Simulation summary

- Sc2ZrN3 (No. 71), -1% uniaxial strain along [010]: HSE12s lowest optical-branch frequency at the BZ center (negative for an imaginary mode) 222.7 cm^-1
- PbZnSSe (P63mc), at 3 GPa: rVV10 lowest optical-branch frequency at the BZ center (negative for an imaginary mode) 19.43 cm^-1
- Co5Al (No. 65): DFT-PBEsol lowest optical-branch frequency at the BZ center (negative for an imaginary mode) 154.8 cm^-1
- Ti8In (No. 139): hybrid DFT (HSE06) lowest optical-branch frequency at the BZ center (negative for an imaginary mode) 104.4 cm^-1
- GaAl2B2As5 (R3m): PET-MAD-S 1.6 (machine-learned potential) lowest optical-branch frequency at the BZ center (negative for an imaginary mode) 57.45 cm^-1, mean phonon thermal conductivity κ_ph at a temperature of 300 K 37.08 W/(m K), basal-plane (⊥ c) lattice thermal conductivity at T = 300 K 43.43 W/(m K), average lattice thermal conductivity of the isotopically pure crystal at 300 K 37.67 W/(m K)
- KTaO3 (potassium metatantalate) (No. 221): HSEsol lowest optical-branch frequency at the BZ center (negative for an imaginary mode) 81.44 cm^-1
- hexagonal Mn3Ge (No. 194), +2.4% biaxial strain in the (11-20) plane, other dimensions held: PET-OMat-S (machine-learned potential) lowest optical-branch frequency at the BZ center (negative for an imaginary mode) 49.31 cm^-1
- TiCu2Ga (No. 194): DFT-PBEsol lowest optical-branch frequency at the BZ center (negative for an imaginary mode) 94.19 cm^-1, phonon resistivity ρ_ph perpendicular to c at T = 300 K 34.33 μΩ-cm, 300 K lattice-scattering resistivity along c 36.34 μΩ-cm, dimensionless electron–phonon coupling λ_el-ph 0.301, average distance an electron travels between collisions at 300 K 5.218 nm